Crystal; Theory; Local spin moment on Eu [μ_B]
orthorhombic EuF3; vdW-DF2; 5.93